formula & symmetry & system & functional & remark & result \\
\hline
ZnInRhO$_{4}$ & Imma, no. 74 & - & r²SCAN & - & Zn a-axis RMS displacement at 298 K 0.071 Å; RMS atomic displacement (Zn, b axis, 298 K) 0.085 Å; rms displacement of Zn along c at 298 K 0.078 Å; In a-axis RMS displacement at 298 K 0.072 Å; RMS atomic displacement (In, b axis, 298 K) 0.062 Å; rms displacement of In along c at 298 K 0.069 Å \\
Rh$_{2}$In$_{2}$Sn & P$\bar{3}$m1, no. 164 & -1.5% (0001) biaxial strain & r²SCAN & without LO-TO splitting & highest phonon wavenumber at q = 0 (without LO–TO splitting) 210 cm⁻¹ \\